ZrPd (Cmcm); PBEsol; unit cell volume (Z = 4) 148.0 Å³
IrSiSr (P2₁3); r2SCAN; unit cell volume 272.0 Å³; number of formula units Z 4